First-principles data

LiMn2Cl6 in P1 was studied in r2SCAN+U, where its calculated least direct gap equals 0.71 eV.